Computed values

Crystal, Symmetry, System, Method, Remark, Result
HfMgN2, "R-3m, #166", hole transport, HSE06+SOC, -, thermoelectric power (TEP) at 600 K with doping of 1e+18 per cubic centimetre 669 μV K⁻¹; thermoelectric power (TEP) at 600 K with doping of 1e+19 per cubic centimetre 472 μV K⁻¹; thermoelectric power (TEP) at 600 K with doping of 1e+20 per cubic centimetre 288 μV K⁻¹; thermoelectric power (TEP) at 600 K with doping of 1e+21 per cubic centimetre 132 μV K⁻¹
F6NaRb2Rh, "Fm-3m, #225", hole transport, HSE06+SOC, "The holes are so heavy that they may hop rather than move in bands, which the calculation assumes", thermoelectric power (TEP) at 600 K with doping of 1e+18 per cubic centimetre 830 μV K⁻¹; thermoelectric power (TEP) at 600 K with doping of 1e+19 per cubic centimetre 632 μV K⁻¹; thermoelectric power (TEP) at 600 K with doping of 1e+20 per cubic centimetre 433 μV K⁻¹; thermoelectric power (TEP) at 600 K with doping of 1e+21 per cubic centimetre 231 μV K⁻¹
hexagonal rubidium antimonide, "P6_3/mmc, #194", electrons as charge carriers, HSE06+SOC, -, thermoelectric power (TEP) at 600 K with doping of 1e+18 per cubic centimetre -343 μV K⁻¹; thermoelectric power (TEP) at 600 K with doping of 1e+19 per cubic centimetre -171 μV K⁻¹; thermoelectric power (TEP) at 600 K with doping of 1e+20 per cubic centimetre -58 μV K⁻¹
Cs3SiF7, P4/mbm, electrons, r2SCAN+SOC, -, thermoelectric power (TEP) at 600 K with doping of 1e+18 per cubic centimetre -481 μV K⁻¹; thermoelectric power (TEP) at 600 K with doping of 1e+19 per cubic centimetre -285 μV K⁻¹; thermoelectric power (TEP) at 600 K with doping of 1e+20 per cubic centimetre -114 μV K⁻¹
BCs3P2, "C2/c, #15", hole transport, HSE06+SOC, -, thermoelectric power (TEP) at 600 K with doping of 1e+18 per cubic centimetre 780 μV K⁻¹; thermoelectric power (TEP) at 600 K with doping of 1e+19 per cubic centimetre 582 μV K⁻¹; thermoelectric power (TEP) at 600 K with doping of 1e+20 per cubic centimetre 384 μV K⁻¹; thermoelectric power (TEP) at 600 K with doping of 1e+21 per cubic centimetre 187 μV K⁻¹
lutetium oxide (Lu2O3), "R-3c, #167", electrons as charge carriers, r2SCAN+SOC, -, thermoelectric power (TEP) at 600 K with doping of 1e+18 per cubic centimetre -471 μV K⁻¹; thermoelectric power (TEP) at 600 K with doping of 1e+19 per cubic centimetre -277 μV K⁻¹; thermoelectric power (TEP) at 600 K with doping of 1e+20 per cubic centimetre -109 μV K⁻¹
AuGeAs, C2, electrons, r2SCAN+SOC, "The undoped crystal's own electrons and holes change the coefficient by 10 μV/K or more up to 10¹⁹ per cm³ at 600 K and up to 10²⁰ at 900 K, and the second set's often at heavier doping and lower temperature too. Those values hang on the gap, and on giving electrons and holes the same relaxation time. r2SCAN usually makes a gap too narrow. HSE06 gives these bands a gap of 0.46 eV", thermoelectric power (TEP) at 600 K with doping of 1e+18 per cubic centimetre -98 μV K⁻¹; thermoelectric power (TEP) at 600 K with doping of 1e+19 per cubic centimetre -306 μV K⁻¹; thermoelectric power (TEP) at 600 K with doping of 1e+20 per cubic centimetre -192 μV K⁻¹; thermoelectric power (TEP) at 600 K with doping of 1e+21 per cubic centimetre -86 μV K⁻¹
In2S4Te, "I4/m, #87", hole transport, r2SCAN+SOC, -, thermoelectric power (TEP) at 600 K with doping of 1e+18 per cubic centimetre 791 μV K⁻¹; thermoelectric power (TEP) at 600 K with doping of 1e+19 per cubic centimetre 592 μV K⁻¹; thermoelectric power (TEP) at 600 K with doping of 1e+20 per cubic centimetre 394 μV K⁻¹; thermoelectric power (TEP) at 600 K with doping of 1e+21 per cubic centimetre 195 μV K⁻¹
monoclinic lithium sulfate, -, hole transport, r2SCAN+SOC, "The holes are so heavy that they may hop rather than move in bands, which the calculation assumes", thermoelectric power (TEP) at 600 K with doping of 1e+18 per cubic centimetre 881 μV K⁻¹; thermoelectric power (TEP) at 600 K with doping of 1e+19 per cubic centimetre 683 μV K⁻¹; thermoelectric power (TEP) at 600 K with doping of 1e+20 per cubic centimetre 485 μV K⁻¹; thermoelectric power (TEP) at 600 K with doping of 1e+21 per cubic centimetre 287 μV K⁻¹
BaIn2O4, P21/m, electrons, HSE06+SOC, -, thermoelectric power (TEP) at 600 K with doping of 1e+18 per cubic centimetre -444 μV K⁻¹; thermoelectric power (TEP) at 600 K with doping of 1e+19 per cubic centimetre -251 μV K⁻¹; thermoelectric power (TEP) at 600 K with doping of 1e+20 per cubic centimetre -92 μV K⁻¹
Ag2CuAsS4, I-4, holes, HSE06+SOC, -, thermoelectric power (TEP) at 600 K with doping of 1e+18 per cubic centimetre 712 μV K⁻¹; thermoelectric power (TEP) at 600 K with doping of 1e+19 per cubic centimetre 514 μV K⁻¹; thermoelectric power (TEP) at 600 K with doping of 1e+20 per cubic centimetre 319 μV K⁻¹; thermoelectric power (TEP) at 600 K with doping of 1e+21 per cubic centimetre 144 μV K⁻¹
S5Ti, "Cmcm, #63", hole transport, HSE06+SOC, -, thermoelectric power (TEP) at 600 K with doping of 1e+18 per cubic centimetre -3 μV K⁻¹; thermoelectric power (TEP) at 600 K with doping of 1e+19 per cubic centimetre 49 μV K⁻¹; thermoelectric power (TEP) at 600 K with doping of 1e+20 per cubic centimetre 60 μV K⁻¹
LaInO3, Imma, electrons, r2SCAN+SOC, -, thermoelectric power (TEP) at 600 K with doping of 1e+18 per cubic centimetre -484 μV K⁻¹; thermoelectric power (TEP) at 600 K with doping of 1e+19 per cubic centimetre -289 μV K⁻¹; thermoelectric power (TEP) at 600 K with doping of 1e+20 per cubic centimetre -118 μV K⁻¹
ScCuSi, Pnma, electrons, r2SCAN+SOC, "The undoped crystal's own electrons and holes change the coefficient by 10 μV/K or more up to 10²¹ per cm³ at 300 K, up to 10²¹ at 600 K and up to 10²¹ at 900 K, and the second set's often at heavier doping and lower temperature too. Those values, of which some even have their sign reversed, hang on the overlap, and on giving electrons and holes the same relaxation time. r2SCAN can close a real gap. HSE06 gives these bands no gap", thermoelectric power (TEP) at 600 K with doping of 1e+18 per cubic centimetre 7 μV K⁻¹; thermoelectric power (TEP) at 600 K with doping of 1e+19 per cubic centimetre 7 μV K⁻¹; thermoelectric power (TEP) at 600 K with doping of 1e+20 per cubic centimetre 6 μV K⁻¹; thermoelectric power (TEP) at 600 K with doping of 1e+21 per cubic centimetre -7 μV K⁻¹
Au3NbSe2Te2, "Cmm2, #35", electrons as charge carriers, HSE06+SOC, -, thermoelectric power (TEP) at 600 K with doping of 1e+18 per cubic centimetre -710 μV K⁻¹; thermoelectric power (TEP) at 600 K with doping of 1e+19 per cubic centimetre -512 μV K⁻¹; thermoelectric power (TEP) at 600 K with doping of 1e+20 per cubic centimetre -319 μV K⁻¹; thermoelectric power (TEP) at 600 K with doping of 1e+21 per cubic centimetre -146 μV K⁻¹
ThAs2, Pnma, electrons, HSE06+SOC, -, thermoelectric power (TEP) at 600 K with doping of 1e+18 per cubic centimetre 35 μV K⁻¹; thermoelectric power (TEP) at 600 K with doping of 1e+19 per cubic centimetre 32 μV K⁻¹; thermoelectric power (TEP) at 600 K with doping of 1e+20 per cubic centimetre 2 μV K⁻¹; thermoelectric power (TEP) at 600 K with doping of 1e+21 per cubic centimetre -45 μV K⁻¹